Calculated properties

r2SCAN+rVV10 predicts that Cd4Al6O12Te [I-43m, no. 217] has a cell volume V (46 atoms) of 717.6 Å³ and a volume per atom of 15.60 Å³.